Calculated properties

## La2AuCuSe4 [Pma2]
PBEsol results
cell volume: 373.3 Å³
number of atoms in the cell: 16
volume per atom: 23.33 Å³